La₂Mg₃N₄ (P2₁/c); r2SCAN meta-GGA; computed lowest direct bandgap: 2.10 eV